First-principles data

orthorhombic ordered Mg₀.₅Zn₀.₅V₂O₅ [Amm2], T = 300 K
functional: r2SCAN+U
wavenumber below which vibrational modes carry 50% of the heat current: 60 cm⁻¹
wavenumber below which vibrational modes carry 90% of the heat current: 480 cm⁻¹

tetragonal Ga₂SeS₂ [I4₁md], T = 300 K
functional: r2SCAN+rVV10
wavenumber below which vibrational modes carry 50% of the heat current: 29 cm⁻¹
wavenumber below which vibrational modes carry 90% of the heat current: 138 cm⁻¹

monoclinic AgPdF₃ [P2₁/m], T = 300 K
functional: r²SCAN
wavenumber below which vibrational modes carry 50% of the heat current: 51 cm⁻¹
wavenumber below which vibrational modes carry 90% of the heat current: 363 cm⁻¹

SrLaNiRuO6 [Pc], at 600 K
functional: r2SCAN+U
wavenumber below which vibrational modes carry 50% of the heat current: 51 cm⁻¹
wavenumber below which vibrational modes carry 90% of the heat current: 183 cm⁻¹

orthorhombic YAgSeS [Cmm2], T = 300 K
functional: r²SCAN
wavenumber below which vibrational modes carry 50% of the heat current: 32 cm⁻¹
wavenumber below which vibrational modes carry 90% of the heat current: 136 cm⁻¹

4H-BaMnO₃, T = 600 K
functional: r2SCAN+U
wavenumber below which vibrational modes carry 50% of the heat current: 68 cm⁻¹
wavenumber below which vibrational modes carry 90% of the heat current: 278 cm⁻¹

tetragonal Zr₃Pt₄Sb₄ [I4̄2m], T = 300 K
functional: r²SCAN
wavenumber below which vibrational modes carry 50% of the heat current: 42 cm⁻¹
wavenumber below which vibrational modes carry 90% of the heat current: 91 cm⁻¹

monoclinic FrAuSiS₃ [C2/m], T = 300 K
functional: r2SCAN+rVV10
wavenumber below which vibrational modes carry 50% of the heat current: 25 cm⁻¹
wavenumber below which vibrational modes carry 90% of the heat current: 272 cm⁻¹

FeInF6 [P-31c], at 300 K
functional: r2SCAN+U
wavenumber below which vibrational modes carry 50% of the heat current: 54 cm⁻¹
wavenumber below which vibrational modes carry 90% of the heat current: 119 cm⁻¹

monoclinic Sr₆Co₅O₁₅ [C2], T = 600 K
functional: r2SCAN+U
wavenumber below which vibrational modes carry 50% of the heat current: 78 cm⁻¹
wavenumber below which vibrational modes carry 90% of the heat current: 357 cm⁻¹

orthorhombic Sr₂InGaO₅ [Cmc2₁], T = 600 K
functional: r²SCAN
wavenumber below which vibrational modes carry 50% of the heat current: 68 cm⁻¹
wavenumber below which vibrational modes carry 90% of the heat current: 198 cm⁻¹

monoclinic TlCuAsO₄ [C2/c], T = 300 K
functional: r²SCAN
wavenumber below which vibrational modes carry 50% of the heat current: 47 cm⁻¹
wavenumber below which vibrational modes carry 90% of the heat current: 303 cm⁻¹

rhombohedral AlGeTe [R3̄m], T = 300 K
functional: r2SCAN+rVV10
wavenumber below which vibrational modes carry 50% of the heat current: 53 cm⁻¹
wavenumber below which vibrational modes carry 90% of the heat current: 97 cm⁻¹

tetragonal MgCrSe₂ [P4/mmm], T = 600 K
functional: r²SCAN
wavenumber below which vibrational modes carry 50% of the heat current: 64 cm⁻¹
wavenumber below which vibrational modes carry 90% of the heat current: 127 cm⁻¹

monoclinic SmZrF₇ [P2₁], T = 300 K
functional: r²SCAN
wavenumber below which vibrational modes carry 50% of the heat current: 60 cm⁻¹
wavenumber below which vibrational modes carry 90% of the heat current: 207 cm⁻¹

orthorhombic Y₃NS₃ [Pnma], T = 300 K
functional: r²SCAN
wavenumber below which vibrational modes carry 50% of the heat current: 57 cm⁻¹
wavenumber below which vibrational modes carry 90% of the heat current: 175 cm⁻¹

monoclinic CdP₄ [P2₁/c], T = 300 K
functional: r²SCAN
wavenumber below which vibrational modes carry 50% of the heat current: 115 cm⁻¹
wavenumber below which vibrational modes carry 90% of the heat current: 291 cm⁻¹

monoclinic SrCaCuO₃ [C2/m], T = 300 K
functional: r²SCAN
wavenumber below which vibrational modes carry 50% of the heat current: 77 cm⁻¹
wavenumber below which vibrational modes carry 90% of the heat current: 219 cm⁻¹

tetragonal BaMn₂V₂O₈ [I4₁/acd], T = 600 K
functional: r2SCAN+U
wavenumber below which vibrational modes carry 50% of the heat current: 50 cm⁻¹
wavenumber below which vibrational modes carry 90% of the heat current: 246 cm⁻¹

zinc-blende BeS, T = 300 K
functional: r²SCAN
wavenumber below which vibrational modes carry 50% of the heat current: 153 cm⁻¹
wavenumber below which vibrational modes carry 90% of the heat current: 262 cm⁻¹

rhombohedral SnGeO₃ [R3̄], T = 300 K
functional: r2SCAN+rVV10
wavenumber below which vibrational modes carry 50% of the heat current: 47 cm⁻¹
wavenumber below which vibrational modes carry 90% of the heat current: 112 cm⁻¹

monoclinic KPrSiS₄ [P2₁], T = 600 K
functional: r2SCAN+rVV10
wavenumber below which vibrational modes carry 50% of the heat current: 32 cm⁻¹
wavenumber below which vibrational modes carry 90% of the heat current: 193 cm⁻¹

orthorhombic Tl₂SrO₄ [Pnma], T = 300 K
functional: r²SCAN
wavenumber below which vibrational modes carry 50% of the heat current: 53 cm⁻¹
wavenumber below which vibrational modes carry 90% of the heat current: 144 cm⁻¹

tetragonal CoIn₃ [P4₂/mnm], T = 300 K
functional: r²SCAN
wavenumber below which vibrational modes carry 50% of the heat current: 34 cm⁻¹
wavenumber below which vibrational modes carry 90% of the heat current: 129 cm⁻¹